Simulation summary

Tl₅Pb₃Cl₁₂ (P6̄2m) was studied in r2SCAN+rVV10, where its energy above the ground-state hull equals 69 meV per atom, its E_coh per atom equals 3.09 eV/atom, its D(E_F) equals 0.50 per eV per atom, its bare Sommerfeld coefficient equals 23.4 mJ/(mol K²), its ρ equals 5.77 g/cm3 and its formation energy E_f calculated with spin–orbit coupling (SOC) equals -1.158 eV/atom.
GdHfN2 (R-3m) was studied in r²SCAN, where its energy above the ground-state hull equals 0.0 meV per atom, its E_coh per atom equals 6.89 eV/atom, its D(E_F) equals 0.24 per eV per atom, its bare Sommerfeld coefficient equals 2.24 mJ/(mol K²), its ρ equals 11.47 g/cm3 and its formation energy E_f calculated with spin–orbit coupling (SOC) equals -1.901 eV/atom.
Within r²SCAN, CrCu₇ (Fm3̄m) is found to have an energy above the ground-state hull of 88 meV per atom, an E_coh per atom of 3.76 eV/atom, a D(E_F) of 0.33 per eV per atom, a bare Sommerfeld coefficient of 6.32 mJ/(mol K²) and a ρ of 8.63 g/cm3.
Ba₂Sn₂Sb₂P (C2/m) was studied in r2SCAN+rVV10, where its energy above the ground-state hull equals 60 meV per atom, its E_coh per atom equals 3.66 eV/atom, its D(E_F) equals 0.27 per eV per atom, its bare Sommerfeld coefficient equals 4.48 mJ/(mol K²), its ρ equals 5.67 g/cm3 and its formation energy E_f calculated with spin–orbit coupling (SOC) equals -0.726 eV/atom.
Ca₂MgSn (Fm3̄m) was studied in r²SCAN, where its energy above the ground-state hull equals 106 meV per atom, its E_coh per atom equals 2.76 eV/atom, its D(E_F) equals 0.36 per eV per atom, its bare Sommerfeld coefficient equals 3.40 mJ/(mol K²), its ρ equals 3.26 g/cm3 and its formation energy E_f calculated with spin–orbit coupling (SOC) equals -0.472 eV/atom.
Within r²SCAN, Ti₂Ru₃Si (Cmmm) is found to have an energy above the ground-state hull of 68 meV per atom, an E_coh per atom of 6.34 eV/atom, a D(E_F) of 0.13 per eV per atom, a bare Sommerfeld coefficient of 1.86 mJ/(mol K²) and a ρ of 8.64 g/cm3.
Within r²SCAN, La₂Ir₄PdGe₃ (P4̄m2) is found to have an energy above the ground-state hull of 54 meV per atom, an E_coh per atom of 5.97 eV/atom, a D(E_F) of 0.42 per eV per atom, a bare Sommerfeld coefficient of 10.0 mJ/(mol K²), a ρ of 12.11 g/cm3 and a formation energy E_f calculated with spin–orbit coupling (SOC) of -0.751 eV/atom.
Within r²SCAN, Sr₇Ca₅ (Cmmm) is found to have an energy above the ground-state hull of 10 meV per atom, an E_coh per atom of 1.91 eV/atom, a D(E_F) of 0.41 per eV per atom, a bare Sommerfeld coefficient of 11.6 mJ/(mol K²) and a ρ of 2.24 g/cm3.
Within r2SCAN+U, SrCa₅Mn₄Ga₂O₁₆ (Pm) is found to have an energy above the ground-state hull of 2 meV per atom, a D(E_F) of 0.10 per eV per atom, a bare Sommerfeld coefficient of 6.4 mJ/(mol K²) and a ρ of 4.58 g/cm3.
Within r²SCAN, SrNi₆Cu₆ (Immm) is found to have an energy above the ground-state hull of 71 meV per atom, an E_coh per atom of 4.04 eV/atom, a D(E_F) of 0.62 per eV per atom, a bare Sommerfeld coefficient of 19.1 mJ/(mol K²) and a ρ of 8.30 g/cm3.
CaMnRuGe₂ (I4̄m2) was studied in r²SCAN, where its energy above the ground-state hull equals 6 meV per atom, its E_coh per atom equals 4.41 eV/atom, its D(E_F) equals 0.41 per eV per atom, its bare Sommerfeld coefficient equals 4.80 mJ/(mol K²) and its ρ equals 6.33 g/cm3.
VNi₃Rh (Cm) was studied in r²SCAN, where its energy above the ground-state hull equals 65 meV per atom, its E_coh per atom equals 4.98 eV/atom, its D(E_F) equals 1.12 per eV per atom, its bare Sommerfeld coefficient equals 13.20 mJ/(mol K²) and its ρ equals 9.43 g/cm3.
Cr₃CoAs₄ (P2/m) was studied in r²SCAN, where its energy above the ground-state hull equals 37 meV per atom, its E_coh per atom equals 3.65 eV/atom, its D(E_F) equals 0.39 per eV per atom, its bare Sommerfeld coefficient equals 7.44 mJ/(mol K²) and its ρ equals 6.70 g/cm3.
Within r²SCAN, EuCuAs (P63/mmc) is found to have an energy above the ground-state hull of 0.0 meV per atom, an E_coh per atom of 3.96 eV/atom, a D(E_F) of 0.32 per eV per atom, a bare Sommerfeld coefficient of 2.28 mJ/(mol K²) and a ρ of 7.64 g/cm3.
Within r²SCAN, Mg₂Co₅ZnB₂ (P4/mbm) is found to have an energy above the ground-state hull of 52 meV per atom, an E_coh per atom of 4.19 eV/atom, a D(E_F) of 0.39 per eV per atom, a bare Sommerfeld coefficient of 9.1 mJ/(mol K²) and a ρ of 6.63 g/cm3.
Ni₃Pt₂Si₂ (C2/m) was studied in r²SCAN, where its energy above the ground-state hull equals 57 meV per atom, its E_coh per atom equals 5.47 eV/atom, its D(E_F) equals 0.43 per eV per atom, its bare Sommerfeld coefficient equals 7.14 mJ/(mol K²), its ρ equals 11.97 g/cm3 and its formation energy E_f calculated with spin–orbit coupling (SOC) equals -0.508 eV/atom.
Within r²SCAN, Mn14CoRu (Cmmm) is found to have an energy above the ground-state hull of 27 meV per atom, an E_coh per atom of 3.57 eV/atom, a D(E_F) of 0.51 per eV per atom, a bare Sommerfeld coefficient of 19.2 mJ/(mol K²) and a ρ of 6.80 g/cm3.
Mg₆In₂Al (C2/c) was studied in r²SCAN, where its energy above the ground-state hull equals 74 meV per atom, its E_coh per atom equals 2.10 eV/atom, its D(E_F) equals 0.42 per eV per atom, its bare Sommerfeld coefficient equals 9.00 mJ/(mol K²) and its ρ equals 3.36 g/cm3.
Cs₃KAu₃ (C2/m) was studied in r²SCAN, where its energy above the ground-state hull equals 46 meV per atom, its E_coh per atom equals 2.16 eV/atom, its D(E_F) equals 0.28 per eV per atom, its bare Sommerfeld coefficient equals 4.62 mJ/(mol K²), its ρ equals 5.25 g/cm3 and its formation energy E_f calculated with spin–orbit coupling (SOC) equals -0.237 eV/atom.
Within r²SCAN, Ni₂IrPdSi₂ (P4mm) is found to have an energy above the ground-state hull of 18 meV per atom, an E_coh per atom of 5.57 eV/atom, a D(E_F) of 0.33 per eV per atom, a bare Sommerfeld coefficient of 4.74 mJ/(mol K²), a ρ of 10.59 g/cm3 and a formation energy E_f calculated with spin–orbit coupling (SOC) of -0.586 eV/atom.
Hf₂Ti₃Fe₂ (C2/m) was studied in r²SCAN, where its energy above the ground-state hull equals 99 meV per atom, its E_coh per atom equals 5.19 eV/atom, its D(E_F) equals 0.99 per eV per atom, its bare Sommerfeld coefficient equals 16.31 mJ/(mol K²), its ρ equals 8.74 g/cm3 and its formation energy E_f calculated with spin–orbit coupling (SOC) equals -0.040 eV/atom.
ScCo₆Zn₆ (Immm) was studied in r²SCAN, where its energy above the ground-state hull equals 5 meV per atom, its E_coh per atom equals 3.30 eV/atom, its D(E_F) equals 0.33 per eV per atom, its bare Sommerfeld coefficient equals 10.3 mJ/(mol K²) and its ρ equals 7.68 g/cm3.
Within r2SCAN+rVV10, La₃P₂Se (Immm) is found to have an energy above the ground-state hull of 0.0 meV per atom, an E_coh per atom of 5.79 eV/atom, a D(E_F) of 0.30 per eV per atom, a bare Sommerfeld coefficient of 4.26 mJ/(mol K²) and a ρ of 5.56 g/cm3.
Within r²SCAN, FeCo₄Zn₂ (Cmmm) is found to have an energy above the ground-state hull of 95 meV per atom, an E_coh per atom of 3.79 eV/atom, a D(E_F) of 0.63 per eV per atom, a bare Sommerfeld coefficient of 10.29 mJ/(mol K²) and a ρ of 8.21 g/cm3.